Calculated properties

CsKPbF6 (cesium potassium lead fluoride) (P3m1), -3% biaxial strain in the (0001) plane
functional: HSE06+BSE
binding energy of the lowest direct exciton: 2.696 eV
energy of the lowest bright exciton: 3.514 eV
refractive index at 589 nm with excitons: 1.656

Ca3SSe2 (Immm)
functional: G0W0+BSE
binding energy of the lowest direct exciton: 0.373 eV
refractive index at 589 nm with excitons: 2.285

H8N2Si2 (P21/c), at 2 GPa
functional: G0W0+BSE
binding energy of the lowest direct exciton: 0.631 eV
energy of the lowest bright exciton: 4.645 eV
refractive index at 589 nm with excitons: 1.822

Sr3VAsO8 (R3m)
functional: HSE06+BSE
binding energy of the lowest direct exciton: 2.153 eV
energy of the lowest bright exciton: 3.967 eV
refractive index at 589 nm with excitons: 1.929

Sn2HfCl8 (tin hafnium chloride) (C2/m)
functional: HSE06+BSE
binding energy of the lowest direct exciton: 0.699 eV
energy of the lowest bright exciton: 3.220 eV
refractive index at 589 nm with excitons: 2.341

CuC2N3 (copper(I) dicyanamide) (Cmcm)
functional: HSE06+BSE
binding energy of the lowest direct exciton: 0.794 eV
energy of the lowest bright exciton: 3.285 eV
refractive index at 589 nm with excitons: 2.258

SnH4 (tin(IV) hydride) (I-43m)
functional: HSE06+BSE
binding energy of the lowest direct exciton: 1.424 eV
energy of the lowest bright exciton: 5.669 eV
refractive index at 589 nm with excitons: 1.829

CH5NO2 (Pc)
functional: HSE06+BSE
binding energy of the lowest direct exciton: 3.834 eV
energy of the lowest bright exciton: 5.564 eV
refractive index at 589 nm with excitons: 1.595